Computed values

compound & space group & system & theory & remark & result & lab value \\
\hline
Fe$_{0.83}$B$_{0.17}$ metallic glass & - & - & r2SCAN & a learned potential made the glass & constant-volume specific heat (harmonic approximation, 100 K) 0.232 J/(g K); constant-volume specific heat (harmonic approximation, 150 K) 0.331 J/(g K); constant-volume specific heat (harmonic approximation, 200 K) 0.390 J/(g K); constant-volume specific heat (harmonic approximation, 250 K) 0.426 J/(g K); constant-volume specific heat (harmonic approximation, 300 K) 0.449 J/(g K); constant-volume specific heat (harmonic approximation, 400 K) 0.476 J/(g K) & - \\
amorphous Ge24Te76 & - & - & r²SCAN+rVV10 & a learned potential made the glass; this method failed its lab check; its conductivities tend to be low & thermal conductivity at 600 K from Allen-Feldman theory 0.124 W/m·K & - \\
CuTiPS$_{5}$ & No. 2 & - & r²SCAN+rVV10 & - & stiffness coefficient c$_{44}$ 8.3 GPa; stiffness coefficient c$_{55}$ 21.3 GPa; stiffness coefficient c$_{66}$ 5.4 GPa; stiffness coefficient c$_{14}$ 1.8 GPa; stiffness coefficient c$_{15}$ 0.1 GPa; stiffness coefficient c$_{16}$ 0.5 GPa & - \\
Ca$_{2}$MgZn$_{4}$Al$_{3}$ & No. 115 & - & r2SCAN & - & ⟨q$_{Bader}$⟩(Ca) 1.38 e; ⟨q$_{Bader}$⟩(Mg) 1.44 e; ⟨q$_{Bader}$⟩(Zn) -1.35 e; ⟨q$_{Bader}$⟩(Al) 0.41 e & - \\
AlB2-type hafnium diboride & - & - & r2SCAN & - & ρ$_{ab}$ (phonon-limited, 300 K) 4.688 micro-ohm cm; ρ$_{ph}$(300 K) along c 5.698 micro-ohm cm; electron-phonon interaction constant lambda 0.134; electronic mean free path ℓ at 300 K 45.80 nm & resistivity = 10 μΩ cm \\
Ba0.7Ca1.3CuO3 & Immm & random alloy & r2SCAN & - & mean Ba–O NN distance 2.67 Å; mean Ca–O NN distance 2.51 Å & - \\
K$_{4}$Cu$_{3}$F$_{10}$ & No. 139 & - & r²SCAN+U & - & nearest-neighbour bond length d(Cu–F) 1.89 Å; nearest-neighbour bond length d(K–F) 2.62 Å & - \\
La$_{2}$Mo$_{2}$O$_{7}$ & No. 88 & - & r²SCAN+U & - & computed min. direct gap 1.17 eV & - \\
(VO)2(SeO3)2·5H2O & C2/c & - & r²SCAN+U+rVV10 shifted to the HSE06 gap & - & long-wavelength refractive index 1.76; high-frequency relative permittivity 3.11; index of refraction at 589 nm 1.79; optical birefringence (λ → ∞) 0.090; birefringence at 589 nm 0.096; Abbe coefficient 36 & - \\
Mg$_{5}$Te$_{4}$S & No. 119 & - & r²SCAN and r²SCAN+rVV10 & signs depend on the cell's orientation & electro-optical coefficient r13 0.83 pm/V; electro-optical coefficient r51 0.73 pm/V & - \\
titanium trialuminide & No. 139 & Cu in dilute solid solution & r2SCAN & it replaces Al & enthalpy of dissolution per solute atom at saturation 0.12 eV; volume difference relative to the pure host -4.1 Å³ per solute atom & - \\
Ca$_{4}$SiP$_{4}$ & No. 137 & - & r2SCAN & - & effective mass of holes in the a–b plane 0.99 mₑ; effective hole mass along the crystallographic c axis 4.1 mₑ & - \\
magnesium cyanamide & No. 166 & (0001) in-plane biaxial strain of +1.5% & HSE12 & - & computed band gap 5.63 eV & - \\
Pd$_{4}$AuBi & No. 12 & - & r²SCAN, with independent particles & - & k$_{film}$(248 nm) 1.98; film refractive index at 248 nm 1.66 & - \\
ZrNiAuIn & No. 216 & - & r2SCAN & - & nearest-neighbour bond length d(Ni–In) 2.83 Å; nearest-neighbour bond length d(Zr–Au) 2.83 Å; nearest-neighbour bond length d(Zr–Ni) 2.83 Å & - \\
Tl$_{2}$CaPaTe$_{4}$ & No. 10 & - & r²SCAN+rVV10 & - & energy above the convex hull 22 meV per atom; cohesion energy 3.98 eV atom⁻¹; volumetric mass density 7.05 g/cm^3; formation energy E$_{f}$ calculated with spin–orbit coupling (SOC) -0.975 eV atom⁻¹ & - \\